First-principles data

Formula; Symmetry; Theory; Remark; Result
monoclinic Sn4(CO3)Br6·H2O; #11; r2SCAN+rVV10; -; net magnetic moment per formula unit 0.00 μB
monoclinic Co2Mn13; #12; r2SCAN; "doubtful; another spin order may be lower"; total spin moment 18.98 μB/formula unit
Na2TaWO6; I4/mmm; r2SCAN; -; magnetic moment 0.00 μB/formula unit
KNp2Te6; Immm; PBEsol+SOC; another spin order may be lower; magnetic moment per formula unit 5.89 μB
tetragonal Ir2LaSn2; #129; r2SCAN; -; magnetic moment 0.00 μB/formula unit
cubic LiO4V2; #227; r2SCAN; -; magnetic moment per formula unit 3.00 μB
monoclinic S3Zr; #11; vdW-DF3-opt2; -; total spin moment per formula unit 0.00 μB
orthorhombic B2CoTa2; #71; r2SCAN; -; total magnetic moment per formula unit 0.00 μB
tetragonal Cu2Sb2Y; #129; r2SCAN; -; total spin moment 0.00 μB/formula unit
hexagonal BeCo3P2Ta3; #189; r2SCAN; -; net magnetic moment 0.00 μB/formula unit
tetragonal AgFeGeO4; #82; r2SCAN+U; -; total magnetic moment 0.00 μB/formula unit
Ba16Sr7PtU8O48; I4/m; r2SCAN; -; total spin moment per formula unit 0.00 μB
tetragonal Ba2O6RuSn; #123; HSE06; another spin order may be lower; magnetic moment 2.11 μB per formula unit
MgLa2IrO6; P21/c; HISS; other calculations of this phase find no net moment; total spin moment 1.0 μB per formula unit
Ni16Si15CO48; P1; r2SCAN+U; -; net moment 0.00 μB per formula unit
orthorhombic Fe3Si; #71; r2SCAN; -; total spin moment 7.27 μB per formula unit